15R-carborundum
functional: r²SCAN
maximum Pockels coefficient r_max: 0.34 pm/V
maximum n³r: 5.74 pm/V
maximum electro-optic figure of merit n³r/ε (ε along the field): 0.58 pm/V

In2Ga3As3Bi2 (space group R3m)
functional: r²SCAN
lowest ω_opt(Γ) (< 0 if imaginary): 22.43 cm-1

Mn4CrTe8 (space group C2/m)
functional: r²SCAN+rVV10
magnitude of the Mn spin magnetic moment with spin-orbit coupling: 3.98 Bohr magnetons
magnitude of the Cr spin magnetic moment with spin-orbit coupling: 3.35 Bohr magnetons
magnitude of the Te spin magnetic moment with spin-orbit coupling: 0.17 Bohr magnetons
total spin magnetic moment with spin-orbit coupling: 18.30 μB per formula unit

Pd3Sc2Y (space group P4/mmm), (110) facet, 4.7 Å film
functional: GGA-PBEsol
electronic density of states near the Fermi level (within about 0.2 eV): 0.770 states/eV per atom